When amorphous Si16Ge13Se71 is calculated with HSE06 (remark: a learned potential made the glass), the calculated energy gap excluding band tails is 2.481 eV.